Formula  Space group  System  Method  Result
BaNiN3  C2/m, no. 12  p-type transport  HSE06+SOC  maximum power factor per unit relaxation time (PF/τ) at room temperature 15 ×10¹⁰ W/(m K² s); maximum power factor per unit relaxation time (PF/τ) at 600 K 22 ×10¹⁰ W/(m K² s); maximum power factor per unit relaxation time (PF/τ) at 900 K 25 ×10¹⁰ W/(m K² s)
IrAu2Zn8  Immm, no. 71  -  r²SCAN  unscreened plasma frequency 5.49 eV; RMS Fermi velocity 8.23 ×10⁵ m/s; resistivity–mean free path product (ρλ) 14.3 ×10⁻¹⁶ Ω m²; minimum plasma frequency 4.07 eV; largest principal plasma frequency 6.31 eV; electrical resistivity times electron mean free path (ρ·λ) for transport along the best axis 11.3 ×10⁻¹⁶ Ω m²
Cr(110) on VC(110) (rock salt structure)  -  -  r2SCAN+rVV10  equilibrium interface separation d_eq 1.47 Å
Mg2Ag2In(100) surface  P4/mbm, no. 127  slab thickness = 3.8 Å  HSE  electron work function 3.84 eV